We ran DFT (r2SCAN) on Sc2Ti2N3 (C2/m) and found that its electron–phonon coupling constant λ is 0.34, its proportion of the total e-ph coupling strength λ carried by the three lowest-lying branches is 19 %, its superconducting Tc is 0.16 K, its Tc^aniso is 1.1 K, its superconducting transition temperature from the McMillan formula is 0.19 K and its Tc^AD is 0.19 K.